Simulation summary

Crystal & Symmetry & System & Functional & Remark & Result \\
\hline
AsHS2 & #33 & - & r2SCAN+rVV10 & - & average volume per atom 19.6 Å³/atom \\
PtPbSe3 & #62 & temperature: 300 & Boltzmann equation in r2SCAN+rVV10 & - & average lattice thermal conductivity at 300 K from the Boltzmann transport equation with r2SCAN 2.19 W/(m·K); κ_lat along the lowest-conductivity axis (T = 300 K, BTE, r²SCAN) 0.75 W/(m·K); κ_L,max/κ_L,min at 300 K (r2SCAN, BTE) 6.31; average relative linewidth ⟨Γ/ω⟩ at 300 K from the r2SCAN phonon Boltzmann equation 1.20 %; ratio of coherence conductivity κ_c to total lattice thermal conductivity κ_L at 300 K (BTE with the r2SCAN functional) 4.46 % \\
Ga5P3Te3 & #25 & at 300 K & r2SCAN+rVV10 & - & median group speed of heat-carrying modes in the direction of poorest heat conduction 1.5 km s⁻¹; median τ_ph (heat carriers, lowest-κ direction) 41 ps \\
Bi2PtPdSr & #11 & - & r2SCAN+rVV10 & - & interband imaginary permittivity ε″ at 0.5 eV 83; interband imaginary permittivity ε″ at 0.75 eV 51; interband imaginary permittivity ε″ at 1 eV 30; interband imaginary permittivity ε″ at 1.25 eV 20; interband imaginary permittivity ε″ at 1.5 eV 15; interband imaginary permittivity ε″ at 2 eV 11 \\
Zr3SiO & Cmcm & - & r2SCAN & - & partial DOS of Zr 4d states at E_F per eV and Zr atom 0.46; partial DOS of Si 3p states at E_F per eV and Si atom 0.067; partial DOS of O 2p states at E_F per eV and O atom 0.060 \\
ZnCuY2As2O2 & #115 & +2.4% biaxial strain in the (110) plane & PBEsol & without LO-TO splitting & highest-frequency Γ mode without LO–TO splitting 543 cm^-1 \\
ordered Cu5Al0.5In0.5 & #189 & 2 + 2 superlattice & r2SCAN & - & N(E) within ~0.4 eV of E_F 0.273 states/eV per atom \\
In4Ni4Ca3 & #217 & - & PET-OMat-S (machine-learned potential) & - & longitudinal sound speed in the polycrystalline material 4.083 km s⁻¹; shear sound speed (polycrystalline) 1.968 km s⁻¹; Debye temperature from elastic constants 236.4 K \\
RuNiLaSrO6 & #7 & at 300 K & r2SCAN+U & - & median phonon mean free path for heat conduction 60 nm; median group velocity v_g of the heat carriers 3.1 km s⁻¹; median τ of heat-carrying phonons 14 ps \\
ZrTe2S6 & C2/m & - & HSE06 & - & computed lowest direct bandgap 1.53 eV; computed band gap in the presence of spin-orbit coupling 1.36 eV; computed smallest same-k valence-to-conduction gap with SOC 1.39 eV \\
Ga2AgCa3 & #65 & - & r2SCAN & - & Re ε_r at 633 nm wavelength -7.1; dielectric loss factor ε″ at 633 nm wavelength 8.5 \\
ordered Mg0.5Hg0.5S & #115 & - & r2SCAN & - & valence-band separation E_v1 − E_v2 0.00 eV \\
Ir2Gd2O7 & #227 & - & r2SCAN & without LO-TO splitting & highest-frequency Γ mode without LO–TO splitting 654 cm^-1 \\
PbCa3Sr3S8 & #166 & - & r2SCAN+rVV10 & - & electron effective mass m* 0.28 m0 \\
VSbS4 & #12 & - & r2SCAN+rVV10 & - & V-site V_zz -7.29 ×10²¹ V/m²; electric field gradient asymmetry η at the vanadium nucleus 0.36; magnitude of e²qQ/h at the V site 9.17 MHz; highest-frequency V NQR line 1.94 MHz; Sb-site V_zz -3.37 ×10²¹ V/m²; electric field gradient asymmetry η at the antimony nucleus 0.61 \\
InAg6Ba2 (10-11) surface & #164 & 8.2 Å film & mBEEF & - & work function 3.28 eV \\